Simulation summary

PBEsol predicts that a neutral Ta vacancy defect (next to 2 C and 1 N) in C1 N1 Ta4 (C2/m) (36-atom supercell, elemental reference states) has an energy of formation of 4.06 eV.